Simulation summary

HgVC4N4S4 (I-4) by HSE06 (remark: another spin order may be lower) => magnetic moment 1.00 μB/formula unit
nickel vanadium oxide Ni2VO4 (Fd-3m) by r2SCAN => net moment per formula unit 3.00 μB
MoAu3P2 (P3) by r2SCAN+rVV10 => magnetic moment 0.00 μB/formula unit
Pt2TiAl intermetallic (P6_3/mmc) by r2SCAN => magnetic moment per formula unit 0.00 μB